Ir3 Mg1 Sc2 [Cmmm] by r²SCAN, intrinsic part, bands filled at 300 K => unconventional spin Hall conductivity (r²SCAN, spin polarisation along the spin flow) 35 ħ/e S/cm, σSH (r2SCAN) -34 ħ/e S/cm